First-principles data

compound; symmetry; functional; result
Cd2Zn3STe4; R3m; PET-MAD-S 1.6 (machine-learned potential); unit-cell volume (hexagonal axes, 30 atoms) 874.6 Å³
MgZnSn2O6; Imm2; MS1; "volume of the conventional unit cell 340.1 Å³; number of formula units Z 2"
CoNiAgAl3; I4/mmm; mBEEF; "volume of the conventional unit cell 308.3 Å³; number of atoms in the cell 24; volume per atom 12.85 Å³"
dhcp Al; -; r²SCAN; "volume of the unit cell 63.68 Å³; number of atoms in the cell 4"
Ti3Ag2Al; P4/mmm; r2SCAN+rVV10; "volume of the unit cell 98.08 Å³; number of formula units Z 1"
SnSi3O8; P-4m2; r²SCAN; "cell volume (12 atoms) 232.4 Å³; volume per atom 19.36 Å³"
InGa3P2Sb2; P-4m2; PET-OMat-S (machine-learned potential); "unit cell volume 213.4 Å³; number of formula units Z 1; volume per atom 26.68 Å³"
Fe3VO6; R-3; PBE+U; "unit-cell volume (hexagonal axes) 627.0 Å³; number of formula units Z 6"